With DFT (LDA), we obtain for titanium nitride a cell volume (8 atoms) of 72.71 Å³.

With DFT (PBEsol), we obtain for Ge1 Ni1 Si1 Ti1 (Pmn21, orthorhombic) a cell volume of 107.4 Å³, a number of formula units Z of 2 and a volume per atom of 13.43 Å³.

With r2SCAN+rVV10, we obtain for Ag3 Bi2 Na3 (R-3m, rhombohedral) a cell volume (hexagonal axes, Z = 3) of 624.2 Å³.

With r2SCAN+rVV10, we obtain for Al1 Co2 Fe2 (R-3m, rhombohedral) a cell volume (hexagonal axes) of 172.8 Å³ and a number of formula units Z of 3.